{"compound": "SrNiZrS3", "space_group": "Cmcm", "method": "r²SCAN", "450 nm reflectance [%]": 34, "550 nm reflectance [%]": 35, "633 nm reflectance [%]": 38, "650 nm reflectance [%]": 38}
{"compound": "AlVW2", "space_group": "P42/mmc, no. 131", "method": "r²SCAN", "450 nm reflectance [%]": 58, "550 nm reflectance [%]": 57, "633 nm reflectance [%]": 57, "650 nm reflectance [%]": 57}
{"compound": "As4Rh4Sc3", "space_group": "Immm, no. 71", "method": "r²SCAN", "450 nm reflectance [%]": 50, "550 nm reflectance [%]": 48, "633 nm reflectance [%]": 50, "650 nm reflectance [%]": 50}
{"compound": "B4Rh4Tb", "space_group": "P42/nmc, no. 137", "method": "r²SCAN", "450 nm reflectance [%]": 53, "550 nm reflectance [%]": 51, "633 nm reflectance [%]": 53, "650 nm reflectance [%]": 55}
{"compound": "La3MgN6P2", "space_group": "P-3m1, no. 164", "method": "r²SCAN", "450 nm reflectance [%]": 23, "550 nm reflectance [%]": 22, "633 nm reflectance [%]": 19, "650 nm reflectance [%]": 19}
{"compound": "YAl2Sn2", "space_group": "Cmcm", "method": "r²SCAN", "450 nm reflectance [%]": 72, "550 nm reflectance [%]": 71, "633 nm reflectance [%]": 73, "650 nm reflectance [%]": 74}
{"compound": "Al3LaSi2", "space_group": "P6/mmm, no. 191", "method": "r²SCAN", "450 nm reflectance [%]": 66, "550 nm reflectance [%]": 61, "633 nm reflectance [%]": 66, "650 nm reflectance [%]": 66}
{"compound": "PdSnP", "space_group": "P21/c", "method": "r²SCAN", "450 nm reflectance [%]": 54, "550 nm reflectance [%]": 55, "633 nm reflectance [%]": 54, "650 nm reflectance [%]": 53}
{"compound": "PtAu2Zn7", "space_group": "P3m1", "method": "r²SCAN", "450 nm reflectance [%]": 62, "550 nm reflectance [%]": 82, "633 nm reflectance [%]": 87, "650 nm reflectance [%]": 87}
{"compound": "Ag2Y2Zn15", "space_group": "R-3m, no. 166", "method": "r²SCAN", "450 nm reflectance [%]": 62, "550 nm reflectance [%]": 56, "633 nm reflectance [%]": 55, "650 nm reflectance [%]": 56}
{"compound": "TiTaZn2", "space_group": "P4/mmm", "method": "r²SCAN", "450 nm reflectance [%]": 49, "550 nm reflectance [%]": 50, "633 nm reflectance [%]": 49, "650 nm reflectance [%]": 50}
{"compound": "As2HfNi2Y", "space_group": "P63/mmc, no. 194", "method": "r²SCAN", "450 nm reflectance [%]": 42, "550 nm reflectance [%]": 42, "633 nm reflectance [%]": 42, "650 nm reflectance [%]": 42}
{"compound": "Ca3InP", "space_group": "C2/m, no. 12", "method": "r²SCAN+rVV10", "450 nm reflectance [%]": 40, "550 nm reflectance [%]": 43, "633 nm reflectance [%]": 41, "650 nm reflectance [%]": 41}
{"compound": "LaMgPd4Sc2", "space_group": "R-3m, no. 166", "method": "r²SCAN", "450 nm reflectance [%]": 43, "550 nm reflectance [%]": 44, "633 nm reflectance [%]": 63, "650 nm reflectance [%]": 66}
{"compound": "Sc2Rh5SiB2", "space_group": "P4/mbm", "method": "r²SCAN", "450 nm reflectance [%]": 43, "550 nm reflectance [%]": 48, "633 nm reflectance [%]": 47, "650 nm reflectance [%]": 47}
{"compound": "S2SeTl4", "space_group": "Cmcm, no. 63", "method": "r²SCAN+rVV10", "450 nm reflectance [%]": 31, "550 nm reflectance [%]": 32, "633 nm reflectance [%]": 34, "650 nm reflectance [%]": 34}
{"compound": "B2Eu3Pt7", "space_group": "R-3m, no. 166", "method": "r²SCAN", "450 nm reflectance [%]": 51, "550 nm reflectance [%]": 54, "633 nm reflectance [%]": 62, "650 nm reflectance [%]": 63}
{"compound": "Ca8Rh3Au2", "space_group": "Cmmm", "method": "r²SCAN", "450 nm reflectance [%]": 51, "550 nm reflectance [%]": 59, "633 nm reflectance [%]": 62, "650 nm reflectance [%]": 62}
{"compound": "SrAu3Ge", "space_group": "I4mm", "method": "r²SCAN", "450 nm reflectance [%]": 56, "550 nm reflectance [%]": 65, "633 nm reflectance [%]": 67, "650 nm reflectance [%]": 66}
{"compound": "LaGa4Al", "space_group": "Cmcm", "method": "r²SCAN", "450 nm reflectance [%]": 67, "550 nm reflectance [%]": 72, "633 nm reflectance [%]": 74, "650 nm reflectance [%]": 75}
{"compound": "B6ReSc2", "space_group": "Pbam, no. 55", "method": "r²SCAN", "450 nm reflectance [%]": 45, "550 nm reflectance [%]": 44, "633 nm reflectance [%]": 47, "650 nm reflectance [%]": 47}
{"compound": "CuHf4Mn", "space_group": "P4/mmm, no. 123", "method": "r²SCAN", "450 nm reflectance [%]": 50, "550 nm reflectance [%]": 51, "633 nm reflectance [%]": 55, "650 nm reflectance [%]": 55}
{"compound": "Co2Ni", "space_group": "Cmcm, no. 63", "method": "r²SCAN", "450 nm reflectance [%]": 69, "550 nm reflectance [%]": 70, "633 nm reflectance [%]": 69, "650 nm reflectance [%]": 69}
{"compound": "P7Pd12Sr2", "space_group": "P-3, no. 147", "method": "r²SCAN", "450 nm reflectance [%]": 42, "550 nm reflectance [%]": 51, "633 nm reflectance [%]": 56, "650 nm reflectance [%]": 57}
{"compound": "Cu3Ga2Sc", "space_group": "P63/mmc, no. 194", "method": "r²SCAN", "450 nm reflectance [%]": 57, "550 nm reflectance [%]": 59, "633 nm reflectance [%]": 60, "650 nm reflectance [%]": 61}
{"compound": "Hf2Rh3Sc", "space_group": "P4/mmm, no. 123", "method": "r²SCAN", "450 nm reflectance [%]": 31, "550 nm reflectance [%]": 36, "633 nm reflectance [%]": 52, "650 nm reflectance [%]": 54}
{"compound": "Mg6PtRh2", "space_group": "P42/mnm, no. 136", "method": "r²SCAN", "450 nm reflectance [%]": 51, "550 nm reflectance [%]": 53, "633 nm reflectance [%]": 57, "650 nm reflectance [%]": 58}
{"compound": "Hf2NbPt", "space_group": "P4/mmm", "method": "r²SCAN", "450 nm reflectance [%]": 54, "550 nm reflectance [%]": 59, "633 nm reflectance [%]": 61, "650 nm reflectance [%]": 62}
{"compound": "CaLaPdSi3", "space_group": "Fmmm, no. 69", "method": "r²SCAN", "450 nm reflectance [%]": 44, "550 nm reflectance [%]": 48, "633 nm reflectance [%]": 45, "650 nm reflectance [%]": 45}
{"compound": "S8Y7", "space_group": "Fm-3m, no. 225", "method": "r²SCAN", "450 nm reflectance [%]": 3, "550 nm reflectance [%]": 36, "633 nm reflectance [%]": 69, "650 nm reflectance [%]": 72}
{"compound": "AlCaIr2Si", "space_group": "P4/nmm, no. 129", "method": "r²SCAN", "450 nm reflectance [%]": 48, "550 nm reflectance [%]": 55, "633 nm reflectance [%]": 54, "650 nm reflectance [%]": 55}
{"compound": "AgMn2Ti3", "space_group": "P4/mmm, no. 123", "method": "r²SCAN", "450 nm reflectance [%]": 59, "550 nm reflectance [%]": 60, "633 nm reflectance [%]": 54, "650 nm reflectance [%]": 53}